Simulation summary

[r2SCAN] MgRuSn [I4mm], 99Ru Mössbauer spectrum: isomer shift against Ru metal (Ru) = -0.66 mm/s, quadrupole coupling (Ru) = -0.60 mm/s, field gradient Vzz (Ru) = -7.78 ×10²¹ V/m², field gradient's asymmetry (Ru) = 0.00
[r2SCAN] YNiRuGa2 [I-4m2], 99Ru Mössbauer spectrum: isomer shift against Ru metal (Ru) = -0.34 mm/s, quadrupole coupling (Ru) = 0.10 mm/s, field gradient Vzz (Ru) = 1.29 ×10²¹ V/m², field gradient's asymmetry (Ru) = 0.00
[r2SCAN] U2RuGa8 [P4/mmm, No. 123], 99Ru Mössbauer effect: isomer shift against Ru metal (Ru) = -0.34 mm/s, quadrupole coupling (Ru) = -0.27 mm/s, field gradient Vzz (Ru) = -3.46 ×10²¹ V/m², field gradient's asymmetry (Ru) = 0.00
[r2SCAN] ScRuSi2 [Pnma, No. 62], 99Ru Mössbauer effect: isomer shift against Ru metal (Ru) = -0.29 mm/s, quadrupole coupling (Ru) = -0.31 mm/s, field gradient Vzz (Ru) = -4.03 ×10²¹ V/m², field gradient's asymmetry (Ru) = 0.10
[r2SCAN] SrRu2Zn2B [P4/mmm], 99Ru Mössbauer spectrum: isomer shift against Ru metal (Ru) = -0.33 mm/s, quadrupole coupling (Ru) = 1.07 mm/s, field gradient Vzz (Ru) = 13.8 ×10²¹ V/m², field gradient's asymmetry (Ru) = 0.56
[r2SCAN+rVV10] Y2Ru [I4/mmm, No. 139], 99Ru Mössbauer effect: isomer shift against Ru metal (Ru) = 0.03 mm/s, quadrupole coupling (Ru) = 0.49 mm/s, field gradient Vzz (Ru) = 6.30 ×10²¹ V/m², field gradient's asymmetry (Ru) = 0.00